alpha-copper(II) hypophosphite / r²SCAN+rVV10 / in-plane hole effective mass: 5.0 mₑ / hole DOS mass m$_{dh}$: 9.8 mₑ / valence band effective density of states N$_{v}$ at room temperature: 7.7e+20 per cm³ / splitting between the top valence band and the next same-spin band: 0.00 eV / ΔE to VB top of opposite spin: 0.03 eV